Computed values

Crystal  Space group  Theory  Result
Pb3SbTe2  P-3m1  r²SCAN+rVV10  unit cell volume (6 atoms) 198.7 Å³
Cs5RbO  Immm  r²SCAN+rVV10  unit cell volume 2081 Å³; number of formula units Z 4; volume per atom 74.33 Å³
CoGe4NiPd2  Pm  MACE-MPA-0 (machine-learned potential)  unit cell volume 119.3 Å³; number of atoms in the cell 8
CuO5SrTe  C2/c  r2SCAN  unit cell volume 417.9 Å³; number of formula units Z 4
NbO8V3  Cmmm  HSE06  unit cell volume (24 atoms) 247.4 Å³
AlB2-type B2Mg  P6/mmm  LAK  unit cell volume (3 atoms) 28.38 Å³
SSeW  R3m  rev-vdW-DF2  unit cell volume (hexagonal axes, 9 atoms) 174.6 Å³; volume per atom 19.40 Å³
HfI2Se2  C2/m  MACE-MPA-0+D3(BJ) (machine-learned potential)  unit cell volume (Z = 4) 613.7 Å³